formula	space group	theory	unit cell volume (Z = 4) [Å³]
LaIrSi	P2_13, No. 198	revTPSS	258.6